| Compound | Symmetry | Method | Vibrational Helmholtz free energy at 50 K [meV/atom] | Vibrational Helmholtz free energy at 100 K [meV/atom] | Vibrational Helmholtz free energy at 200 K [meV/atom] | Vibrational Helmholtz free energy at 298 K [meV/atom] | Vibrational Helmholtz free energy at 600 K [meV/atom] | Vibrational Helmholtz free energy at 1000 K [meV/atom] |
|---|---|---|---|---|---|---|---|---|
| Ag1 I1 Se3 | No. 53 | r2SCAN+rVV10 | 19 | 10 | -21 | -64 | -239 | -530 |
| SmRuAsO | P4/nmm | r²SCAN | 42 | 39 | 24 | 0.0 | -117 | -330 |
| Ca2 Cu1 | No. 62 | r2SCAN+rVV10 | 23 | 18 | -5 | -41 | -192 | -453 |
| As4 Ge1 Si1 Zn2 | No. 121 | r²SCAN | 36 | 32 | 15 | -13 | -139 | -366 |
| In2 Mg1 Rh4 Y1 | No. 123 | r²SCAN | 29 | 25 | 6 | -24 | -160 | -400 |
| K2 O3 Sn1 | No. 62 | r²SCAN | 49 | 46 | 31 | 7 | -107 | -314 |
| Al4 Gd4 O11 | No. 6 | r²SCAN | 70 | 68 | 60 | 45 | -36 | -199 |
| Gd3 O7 Ru1 | No. 36 | r²SCAN | 59 | 57 | 45 | 26 | -71 | -255 |